Compound; Symmetry; System; Method; Remark; Result; measured
tetragonal FeCo4Ge3; P4/mmm; -; HSE12s; -; "density of states within about 0.2 eV of the Fermi level 0.339 states/eV per atom; spin polarisation near the Fermi level -19.55 %; largest spin moment on one atom 3.580 μB"; -
monoclinic Y3GeO5(OH)3; P21/m; -; r2SCAN shifted to the HSE06 gap; -; "refractive index at long wavelengths 1.83; electronic permittivity 3.37; refractive index at 589 nm 1.86; birefringence at long wavelengths 0.014; birefringence at 589 nm 0.014; Abbe number 55"; -
tetragonal YRh2GaSi; P4/nmm; (100)-oriented surface, 4.1 Å thin film; r2SCAN; -; work function 4.15 eV; -
tetragonal KSb4F13; I-4; -; r2SCAN; -; isochoric specific heat at 298 K 0.507 J/(g K); -
orthorhombic Mg2CdSeS2; Cmc21; -; r2SCAN+rVV10 and r2SCAN; -; "electron Frohlich coupling 0.805; electron polaron binding 32 meV; electron polaron mass 0.28 m_e; hole Frohlich coupling 2.10; hole polaron binding 86 meV; hole polaron mass 2.9 m_e"; -
monoclinic HgTcO4Cl; C2/m; -; r2SCAN+rVV10; -; "mean Bader basin volume (Hg) 21.5 Å³; mean Bader basin volume (Tc) 11.0 Å³; mean Bader basin volume (O) 16.4 Å³; mean Bader basin volume (Cl) 31.8 Å³"; -
tetragonal BaAu2S2; I41/amd; -; r2SCAN; -; "shear modulus 10 GPa; Young's modulus 28 GPa"; -
6H SiC(0001)B/CaCrO4(110) stack; -; -; r2SCAN+rVV10 with HSE06 band edges; -; "valence offset (film less substrate) 2.45 eV; conduction offset (film less substrate) 1.81 eV"; -
amorphous In–O–Sn–Zn (32.8 at.% In, 59.9 at.% O, 3.3 at.% Sn and 4 at.% Zn); -; -; r2SCAN+rVV10; a learned potential made the glass; "Cahill-Pohl minimum thermal conductivity at 300 K 0.89 W/(m K); Cahill-Pohl minimum thermal conductivity at high temperature 0.99 W/(m K); longitudinal speed of sound 4.97 km/s; transverse speed of sound 2.48 km/s"; -
mullite-type YMn2O5; -; -; HSE06; -; calculated band gap 3.08 eV; optical gap 1.21 eV
BaCrIO6; P312; -; r2SCAN; -; "electrons per atom (filled shells, O 2p) 5.0; band centre from the valence band top (filled shells, O 2p) -3.55 eV"; -
tetragonal NaCa2BiO; P4/mmm; -; SOGGA; -; lowest optical phonon at the zone centre (negative if imaginary) 108.0 cm⁻¹; -
triclinic InAu2AsTe4; P1; -; r2SCAN; -; elastic Debye temperature 111.5 K; -
cubic K3FeF6; Fm-3m; -; r2SCAN+U; -; "electron density of states mass 48 m_e; effective density of conduction states at 300 K 8.3e+21 per cm³; distance to the next conduction band of its spin 0.00 eV; hole density of states mass 39 m_e; effective density of valence states at 300 K 6e+21 per cm³; distance to the next valence band of its spin 0.00 eV"; -
cubic Hf3Sn; Pm-3m; -; r2SCAN; -; "wavelength (dip in reflectance) 560 nm; reflectance (dip in reflectance) 46 %"; -
HfZr2Se6; P-3m1; (0001) surface; r2SCAN+rVV10; -; surface energy 0.16 J/m2; -
hexagonal Nd3FeGaS7; P63; -; r2SCAN; 4f levels left out; "energy above hull 0.0 meV/atom; density 4.92 g/cm³; net moment without 4f moments 0.00 μB per formula unit"; -
BaSrSi4O4N4; P1; -; r2SCAN; -; "electron mass (at 5° from b) 0.79 m_e; electron mass (at 12° from the normal to the bc plane) 1.7 m_e; electron mass (at 3° from the normal to the ab plane) 2.3 m_e"; -
CaAgSb; Pnma; electrons; r2SCAN + SOC; The undoped crystal's own electrons and holes change the coefficient by 10 μV/K or more up to 10¹⁹ per cm³ at 300 K, up to 10¹⁹ at 600 K and up to 10²⁰ at 900 K, and the second set's often at heavier doping and lower temperature too. Those values, of which some even have their sign reversed, hang on the gap, and on giving electrons and holes the same relaxation time. r2SCAN usually makes a gap too narrow. HSE06 gives these bands a gap of 0.33 eV; "Seebeck coefficient at 300 K (doping 1e+19 per cm³) -284 μV/K; Seebeck coefficient at 300 K (doping 1e+20 per cm³) -128 μV/K; Seebeck coefficient at 300 K (doping 1e+21 per cm³) -39 μV/K"; -
Cs2CaEuSb2; P-4m2; -; r2SCAN+rVV10; -; "energy above hull 2 meV/atom; cohesive energy 2.96 eV/atom; density 4.42 g/cm³; formation energy with spin-orbit coupling -0.997 eV/atom"; -
A15 elemental chromium; -; (110)-oriented surface, nonmagnetic calculation; r2SCAN; -; surface energy 3.88 J/m2; Cr (bcc, Im-3m): mean surface energy 2.2 J/m²
zinc-blende ZnTe; -; -; MPB, on r2SCAN+rVV10 with the gap of HSE06; -; shortest wavelength at which a waveguide's dispersion is anomalous 761 nm; -
trigonal Al2SSe2; P-3m1; -; r2SCAN+D3(BJ); -; formation energy -0.99 eV/atom; -
orthorhombic diyttrium tritelluride; Immm; start: r²SCAN; GW (G0W0@r2SCAN); -; calculated band gap 1.33 eV; -
Nb3O7F; Cm; -; r2SCAN; -; "mean Bader charge (Nb) 2.91 e; mean Bader charge (O) -1.14 e; mean Bader charge (F) -0.74 e"; -
tetragonal Pd3Pt; I4/mmm; -; PBEsol; -; volume 14.6 Å³/atom; -
monoclinic Na3CrNp2S6; C2/m; -; r2SCAN; -; "energy above hull 55 meV/atom; cohesive energy 4.42 eV/atom; density 4.91 g/cm³; formation energy with spin-orbit coupling -1.625 eV/atom"; -
Ta4AlGe; I422; -; optB88-vdW; -; calculated band gap 0.00 eV; -
Hf3ZrCo2; Pmc21; -; r2SCAN; -; "plasma frequency 2.95 eV; rms Fermi velocity 2.78 ×10⁵ m/s; resistivity times mean free path 17.7 ×10⁻¹⁶ Ω m²; lowest plasma frequency 2.23 eV; highest plasma frequency 3.40 eV; resistivity times mean free path along best axis 14.3 ×10⁻¹⁶ Ω m²"; -
double perovskite NiMnSc2O6; -; -; r2SCAN+U; -; "shear modulus 94.8 GPa; Young's modulus 246 GPa; Poisson ratio 0.30; density 5.05 g/cm³; hydrostatic bulk modulus 195 GPa; universal anisotropy index 0.35"; -
tetragonal Mg4Ru2CuAg; P4/mmm; (1,1) superlattice; HSE06; -; bulk modulus 102 GPa; -
cubic Pd4SnSb12; Im-3; -; r2SCAN+rVV10; -; states at Fermi level with spin-orbit coupling 0.46 per eV per atom; -